Computed values

* Na4AuBr3 (Cmmm): HSE06 lowest optical phonon at the zone centre (negative if imaginary) 39.71 cm⁻¹
* tetragonal WRuNi2 (I-4m2): HISS lowest optical phonon at the zone centre (negative if imaginary) 139.7 cm⁻¹
* trigonal B2NP (P3m1), +1% biaxial strain in the (10-10) plane: HSE06 lowest optical phonon at the zone centre (negative if imaginary) 292.7 cm⁻¹
* monoclinic Rh3PtGa2 (P2/m), +2% biaxial strain in the (001) plane: MACE-MPA-0 (machine-learned potential) lowest optical phonon at the zone centre (negative if imaginary) 43.74 cm⁻¹
* rhombohedral InWN3 (R3c): PBEsol lowest optical phonon at the zone centre (negative if imaginary) 125.0 cm⁻¹, mean electronic relative permittivity 11.86, long-wavelength refractive index (mean over directions) 3.444, birefringence (extraordinary less ordinary index) -0.566
* hexagonal Ta2IrAl3 (P6_3/mmc): SevenNet-l3i5 (machine-learned potential) lowest optical phonon at the zone centre (negative if imaginary) 52.01 cm⁻¹
* Al6As5Sb (P3m1): PBEsol lowest optical phonon at the zone centre (negative if imaginary) 37.53 cm⁻¹
* orthorhombic ordered Sn0.75Ge0.25O2 (Pmmm): PET-OMAD-S (machine-learned potential) lowest optical phonon at the zone centre (negative if imaginary) 48.66 cm⁻¹
* trigonal PbCdSnS3 (P3m1), +1.5% biaxial strain in the (0001) plane: r²SCAN lowest optical phonon at the zone centre (negative if imaginary) 13.92 cm⁻¹
* trigonal CaVZnF6 (P312), +3.6% biaxial strain in the (0001) plane, other dimensions held: MACE-MPA-0 (machine-learned potential) lowest optical phonon at the zone centre (negative if imaginary) 118.4 cm⁻¹
* monoclinic ordered CaSn0.5Ge0.5S2 (P2/m): SevenNet-l3i5 (machine-learned potential) lowest optical phonon at the zone centre (negative if imaginary) -69.60 cm⁻¹
* In4BAs5 (I-4): r²SCAN lowest optical phonon at the zone centre (negative if imaginary) 68.81 cm⁻¹